At the DFT (r2SCAN) level, Cu2Al (P-3m1) shows a resistivity times mean free path along worst axis of 10.8 ×10⁻¹⁶ Ω m².
According to DFT (r2SCAN), MgCu5In2 (P4/mmm) has a resistivity times mean free path along worst axis of 10.8 ×10⁻¹⁶ Ω m².
At the DFT (r2SCAN) level, the Pd-Cu-Au compound Pd$_{4}$CuAu$_{4}$ (I4/mmm) shows a resistivity times mean free path along worst axis of 10.4 ×10⁻¹⁶ Ω m².
According to DFT (r2SCAN), the Fe-Ni-Ir compound Fe$_{3}$Ni$_{2}$Ir$_{4}$ (C2/m) has a resistivity times mean free path along worst axis of 28.2 ×10⁻¹⁶ Ω m².
According to DFT (r2SCAN), YMg6Ni6 (Immm) has a resistivity times mean free path along worst axis of 21.9 ×10⁻¹⁶ Ω m².
At the DFT (r2SCAN) level, the Ir-Ga-Al compound Ir$_{4}$Ga$_{3}$Al (P4/mmm) shows a resistivity times mean free path along worst axis of 23.7 ×10⁻¹⁶ Ω m².
According to DFT (r2SCAN), Lu5Pb3 (P63/mcm) has a resistivity times mean free path along worst axis of 58.0 ×10⁻¹⁶ Ω m².
According to DFT (r2SCAN), the Sc-Mn-Cu compound Sc$_{3}$MnCu$_{2}$ (P4/mmm) has a resistivity times mean free path along worst axis of 59.0 ×10⁻¹⁶ Ω m².
According to DFT (r2SCAN), the Ca-Mg-Au compound CaMg$_{4}$Au (Pmma) has a resistivity times mean free path along worst axis of 30.8 ×10⁻¹⁶ Ω m².
According to DFT (r2SCAN), Zr3NiPt2Zn2Al (Amm2) has a resistivity times mean free path along worst axis of 41.9 ×10⁻¹⁶ Ω m².
At the DFT (r2SCAN) level, the Cr-Pt-Au compound CrPt$_{2}$Au (P4/mmm) shows a resistivity times mean free path along worst axis of 12.0 ×10⁻¹⁶ Ω m² and a spin polarisation of current of 41 %.
According to DFT (r2SCAN), the Ir-Ga-Al compound IrGaAl (Pnma) has a resistivity times mean free path along worst axis of 50.4 ×10⁻¹⁶ Ω m².
At the DFT (r2SCAN) level, the V-W-Mo compound V$_{6}$W$_{5}$Mo (Immm) shows a resistivity times mean free path along worst axis of 6.82 ×10⁻¹⁶ Ω m².
At the DFT (r2SCAN) level, Y3ZrP4 (Cmmm) shows a resistivity times mean free path along worst axis of 24.7 ×10⁻¹⁶ Ω m².
At the DFT (r2SCAN) level, the V-Pd compound VPd$_{7}$ (I4/mmm) shows a resistivity times mean free path along worst axis of 18.9 ×10⁻¹⁶ Ω m².
At the DFT (r2SCAN) level, the Nb-V compound Nb$_{3}$V$_{5}$ (Cmmm) shows a resistivity times mean free path along worst axis of 15.7 ×10⁻¹⁶ Ω m².